First-principles data

According to MACE-MPA-0 (machine-learned potential), O8 P2 Sr1 Ti1 in C2/m has a unit cell volume of 325.4 Å³ and a number of atoms in the cell of 24. At the r²SCAN level, Sc$_{2}$Be$_{2}$P in R$\bar{3}$m shows a unit cell volume (hexagonal axes, 15 atoms) of 229.2 Å³. According to r²SCAN, ScBe$_{5}$ in P6/mmm has a volume of the unit cell (Z = 1) of 62.52 Å³. According to r²SCAN, Zn$_{3}$In$_{2}$Te$_{6}$ in R3 has a unit cell volume (hexagonal axes, 33 atoms) of 1065 Å³ and a volume per atom of 32.26 Å³. According to r²SCAN, CoPtCu in I4mm has a cell volume (Z = 2) of 76.80 Å³. At the r²SCAN level, Sr3Au2Ga4 in C2/m shows a unit-cell volume (18 atoms) of 457.0 Å³. According to r²SCAN, NbMo$_{4}$Cr in P4/mmm has a conventional cell volume (6 atoms) of 91.98 Å³. According to MACE-MPA-0 (machine-learned potential), ordered Hf$_{0.5}$Zr$_{0.5}$O$_{2}$ in C2/m has a conventional cell volume of 351.1 Å³, a number of atoms in the cell of 24 and a volume per atom of 14.63 Å³. At the PET-OMat-S (machine-learned potential) level, FeCo$_{4}$In$_{5}$ in P4/mmm shows a conventional cell volume (10 atoms) of 154.5 Å³. According to r²SCANh, ZnGeN$_{2}$ in P$\bar{4}$m2 has a conventional cell volume of 44.76 Å³ and a number of atoms in the cell of 4. According to vdW-DF-cx, W$_{2}$IrRh in I4/mmm has a cell volume (Z = 2) of 116.9 Å³. According to r²SCAN, CaCo2Si2 in I4/mmm has a volume of the unit cell of 147.7 Å³ and a number of formula units Z of 2. At the DFT-LDA level, LiGa$_{3}$ in Pm$\bar{3}$m shows a cell volume (4 atoms) of 60.96 Å³. At the r²SCAN level, Au$_{9}$Si$_{2}$O$_{8}$(NO$_{3}$) in P1 shows a unit-cell volume (23 atoms) of 372.1 Å³. According to MACE-MPA-0 (machine-learned potential), Ag3POTe3 in Cm has a volume of the conventional unit cell (Z = 2) of 441.7 Å³. According to PET-MAD-S 1.6 (machine-learned potential), Pb$_{2}$Zn$_{4}$SSe$_{5}$ in Cm has a unit cell volume of 633.1 Å³ and a number of formula units Z of 2.